First-principles data

Zn4Ni4Y3 in Immm was studied in r²SCAN, where its energy above the convex hull equals 46 meV/atom, its crystal binding energy relative to isolated atoms equals 3.73 eV per atom, its electronic density of states at the Fermi level N(E_F) equals 0.50 per eV per atom, its unenhanced Sommerfeld coefficient γ equals 13.0 mJ/(mol K²) and its ρ equals 6.86 g/cc. Ag2Ca2Sr in I4/mmm was studied in r²SCAN, where its energy above the convex hull equals 83 meV/atom, its crystal binding energy relative to isolated atoms equals 2.52 eV per atom, its electronic density of states at the Fermi level N(E_F) equals 0.62 per eV per atom, its unenhanced Sommerfeld coefficient γ equals 7.30 mJ/(mol K²) and its ρ equals 4.00 g/cc. Pd2Te in P63/mmc was studied in PBEsol+DMFT, where its electronic heat capacity coefficient equals 4.263 mJ/(mol K²). ordered In0.5Al0.5P0.5Sb0.5 in P-4m2 was studied in PET-OMAD-S (machine-learned potential), where its min. optical phonon freq. at Γ (imag. as negative) equals 49.55 cm⁻¹, its mean linear expansion coefficient α at 300 K equals 5.388 ×10⁻⁶ K⁻¹, its mode-averaged Grüneisen parameter at T = 300 K equals 0.663, its isobaric heat capacity at 300 K equals 45.70 J/(mol K) and its entropy (298.15 K) equals 66.38 J/(mol K). In3Zn5Ba2 in P-4m2 was studied in r²SCAN, where its energy above the convex hull equals 99 meV/atom, its crystal binding energy relative to isolated atoms equals 2.18 eV per atom, its electronic density of states at the Fermi level N(E_F) equals 0.47 per eV per atom, its unenhanced Sommerfeld coefficient γ equals 11.0 mJ/(mol K²) and its ρ equals 6.35 g/cc. Within r²SCAN, Ga5Ni2Y4 in P2/m is found to have an energy above the convex hull of 167 meV/atom, a crystal binding energy relative to isolated atoms of 4.19 eV per atom, an electronic density of states at the Fermi level N(E_F) of 0.60 per eV per atom, an unenhanced Sommerfeld coefficient γ of 15.6 mJ/(mol K²) and a ρ of 6.14 g/cc. Ir4Co4RhHf3 in P2/m (constrained to the Ti3RhCo4Ir4 lattice) was studied in PBEsol+DMFT, where its electronic heat capacity coefficient equals 39.18 mJ/(mol K²). Sn6Ag3Sr2 in P-62m was studied in r²SCAN, where its energy above the convex hull equals 100 meV/atom, its crystal binding energy relative to isolated atoms equals 3.13 eV per atom, its electronic density of states at the Fermi level N(E_F) equals 0.36 per eV per atom, its unenhanced Sommerfeld coefficient γ equals 9.3 mJ/(mol K²), its ρ equals 6.69 g/cc and its formation energy E_f calculated with spin–orbit coupling (SOC) equals -0.241 eV per atom.